Within r²SCAN, SrIn3Ga2 (Immm) is found to have an energy above hull of 90 meV/atom, a cohesive energy of 2.73 eV/atom, a states at Fermi level of 0.35 per eV per atom, an unenhanced Sommerfeld coefficient of 4.92 mJ/(mol K²) and a density of 6.24 g/cm³.